[HSE06 hybrid DFT] rhombohedral CdGaAsS (R3m): volume of the conventional unit cell (hexagonal axes) = 289.0 Å³, number of formula units Z = 3
[GGA-PBEsol] rhombohedral Ca2ZrTiO6 (R3m): volume of the conventional unit cell (hexagonal axes) = 381.1 Å³, number of formula units Z = 3
[PET-OMat-S (machine-learned potential)] Cd3MgCo2O6 (P31m) (remark: not the ground state): volume of the conventional unit cell = 174.7 Å³, number of formula units Z = 1, volume per atom = 14.56 Å³
[r2SCAN meta-GGA] trigonal Nb8MoC9 (P-31m): volume of the conventional unit cell (Z = 1) = 200.7 Å³
[r2SCAN+rVV10] YZrAsS5 (Pna21): volume of the conventional unit cell (Z = 4) = 645.8 Å³
[HSE06 hybrid DFT] trigonal AlSiCN (P3m1): volume of the conventional unit cell (4 atoms) = 42.28 Å³
[r2SCAN+rVV10] tetragonal Cu8Sn (I4/mmm): volume of the conventional unit cell (18 atoms) = 223.6 Å³
[r2SCAN+rVV10] Tl3SbSe3 (R3m): volume of the conventional unit cell (hexagonal axes, 21 atoms) = 639.0 Å³, volume per atom = 30.43 Å³
[PET-OMAD-S (machine-learned potential)] monoclinic AgAl3 (C2/c): volume of the conventional unit cell = 260.5 Å³, number of atoms in the cell = 16
[r2SCAN meta-GGA] tetragonal MoAlSi (P4/nmm): volume of the conventional unit cell (Z = 2) = 85.92 Å³
[HISS] monoclinic MgMoO4 (P21/c): volume of the conventional unit cell (Z = 4) = 630.4 Å³, volume per atom = 26.27 Å³
[r2SCAN meta-GGA] tetragonal Sr4In3AuN4 (I4mm): volume of the conventional unit cell (24 atoms) = 483.3 Å³, volume per atom = 20.14 Å³
[r2SCAN+rVV10] half-Heusler HfIrAs: volume of the conventional unit cell (12 atoms) = 224.8 Å³
[HSE06 hybrid DFT] monoclinic ZnBi2F8 (C2/m): volume of the conventional unit cell (Z = 2) = 326.3 Å³, volume per atom = 14.83 Å³
[r2SCAN meta-GGA] K4P3 (Cmcm): volume of the conventional unit cell = 840.3 Å³, number of formula units Z = 4, volume per atom = 30.01 Å³
[GGA-PBEsol] hexagonal K2NaBi (P63/mmc): volume of the conventional unit cell (Z = 2) = 310.5 Å³